- 19H-silicon carbide: r²SCAN shear modulus 202 GPa, Young's modulus 469 GPa [experiment: SiC (phase not stated): shear modulus 190 GPa (typical value), Young's modulus 420 GPa (ceramic)]
- SrAs₂O₆ (P3̄1m), La_Sr center, in the growth that favours it most: r2SCAN with HSE06 band edges formation energy with Fermi level at valence band top (charge +1) -3.01 eV, formation energy with Fermi level at valence band top (charge -1) 7.20 eV
- CaNi2AlAs (I-4m2): GGA-PBEsol formation energy -0.48 eV per atom
- indium tungsten oxide In₆WO₁₂ (R3̄), Hᵢ center: r2SCAN with HSE06 band edges (remark: further charges may be stable) emission width at 300 K (hole capture at charge 0) 0.65 eV
- barium lead hafnium oxide Ba₂Pb₄HfO₈ (I4/mmm), at 3 GPa: N12-SX calculated smallest direct gap 1.859 eV
- strontium hafnium oxide Sr₂HfO₄ (Pbam): r²SCAN nearest neighbours (Hf–O) 2.06 Å, nearest neighbours (Sr–O) 2.48 Å
- titanium tin oxide TiSn₂O₄ (P4₂/mbc), (100)-oriented surface, terminated by Sn (out of SnO₂) over 2 O (out of SnO₂) and Sn, from the bulk band edges: HSE surface electron affinity 2.76 eV
- magnesium nickel ruthenium germanide MgNiRuGe (F4̄3m): r²SCAN plasma frequency 4.56 eV, rms Fermi velocity 4.80 ×10⁵ m/s, resistivity times mean free path 13.6 ×10⁻¹⁶ Ω m²
- CuClF (Pmmn): r2SCAN+rVV10 energy above hull 54 meV/atom, cohesive energy 3.39 eV/atom, density 3.76 g/cm³
- Be2(BO3)F (R-3c), at 600 K: r²SCAN frequency below which heat is carried in 100 nm grains (50%) 245 cm-1, frequency below which heat is carried in 100 nm grains (90%) 600 cm-1
- C15 TiCo₂, Ga_Ti center, 1 in 8: GGA-PBEsol substitution energy 0.59 eV
- cesium mercury fluoride Cs₂HgF₄ (I4/mmm), free holes: HSE06+SOC Seebeck coefficient at 900 K (doping 1e+18 per cm³) 795 μV/K, Seebeck coefficient at 900 K (doping 1e+19 per cm³) 597 μV/K, Seebeck coefficient at 900 K (doping 1e+20 per cm³) 401 μV/K, Seebeck coefficient at 900 K (doping 1e+21 per cm³) 214 μV/K
- GeAsSe (Pnna), O on Se's site: r2SCAN+rVV10 with HSE06 band edges (remark: further charges may be stable) transition level above valence band (0/-2) 2.16 eV, transition level below conduction band (0/-2) 0.11 eV
- intermetallic Co₂PtNi₃(010) surface (Amm2), 6.4 Å film: HSEsol (remark: doubtful: the run may have ended in a false, metastable or unconverged electronic or spin state) net magnetic moment 1.19 μB per atom
- CaMg2NP (P4/mmm): PET-OMat-S+D3(BJ) (machine-learned potential) (remark: without LO-TO splitting) highest zone-center phonon frequency 581 cm⁻¹
- intermetallic BaAg₅ (P6/mmm): r²SCAN field gradient Vzz (Ba) 10.2 ×10²¹ V/m², field gradient's asymmetry (Ba) 0.00, quadrupole coupling size (Ba) 58.4 MHz, highest NQR line (Ba) 29.2 MHz
- Ba2ZnTeO6 (Fm-3m), gap: own, wavelength: 532, pitch: 239, height: 266: r2SCAN, with independent particles film's refractive index n at 532 nm 2.24, film's extinction coefficient k at 532 nm 0.13
- intermetallic NiPd₂Cu (P4/mmm): r2SCAN+SOC orbital moments (spins along c, Ni) 0.079 μB, orbital moments (spins along a, Ni) 0.084 μB
- BaCa2Zn3 (P4/mmm): r²SCAN bulk modulus 31 GPa
- GaNb(PO₄)₂(SO₄) (Cc): r²SCAN mean Bader basin volume (Ga) 6.5 Å³, mean Bader basin volume (Nb) 9.0 Å³, mean Bader basin volume (P) 2.8 Å³, mean Bader basin volume (S) 3.4 Å³, mean Bader basin volume (O) 15.9 Å³
- intermetallic Nb₃Co₂Cu₂ (I4/mmm), at 3 GPa: GGA-PBEsol spin polarisation near the Fermi level -13.10 %
- sodium phosphide NaP₇ (I4₁/acd): r²SCAN elastic constant (C11) 28.6 GPa, elastic constant (C12) 9.8 GPa, elastic constant (C13) 12.9 GPa, elastic constant (C33) 40.4 GPa, elastic constant (C44) 15.1 GPa, elastic constant (C66) 5.7 GPa
- Pm-3m LaZn(110) on I-42d AgInTe2(110): r2SCAN+rVV10 with HSE06 band edges (remark: this method failed a lab check: a barrier's change between two metals on one substrate) electron barrier -0.146 eV, hole barrier 0.943 eV
- Mg₂B₂₄C (P4̄n2): r²SCAN largest longitudinal e 0.69 C/m², largest longitudinal d 1.7 pC/N, largest shear d 3.2 pC/N, size of hydrostatic d 0.0 pC/N, largest longitudinal g 18.2 mV m/N, largest thickness coupling k2 1.1 %
- P-4m2 InGaP2(100) [zincblende (110)] on I-42d CdSiAs2(110): r2SCAN+rVV10 work of separation 1.69 J/m², shortest distance across 2.28 Å, interface dipole 0.26 eV
- intermetallic NiSn₂ (Fm3̄m): DFT-LDA lowest optical phonon at the zone centre (negative if imaginary) 149.3 cm⁻¹
- PbHgSe2 (P4/mmm): r²SCAN calculated band gap 0.00 eV
- Sr2GaGeN (P21/m), Si on Ga's site, in the growth that favours it most: r2SCAN with HSE06 band edges formation energy with Fermi level in mid gap 1.42 eV
- LiBC (lithium borocarbide) (P6₃/mmc): AFQMC on cohesion (with the RPA's size correction) cohesive energy by AFQMC 5.49 eV per atom, share of the cohesive energy that comes from correlation 27 %
- Ca2PtGa7 (P-4m2): r²SCAN resistivity times mean free path along worst axis 37.4 ×10⁻¹⁶ Ω m²
- SrPdAuSi2 (I-4m2): GGA-PBEsol (remark: without LO-TO splitting) highest zone-center phonon frequency 354 cm⁻¹
- aluminum chromium sulfide Al₃CrS₆ (R3): r²SCAN mean spins with what they induce (Cr) 3 μB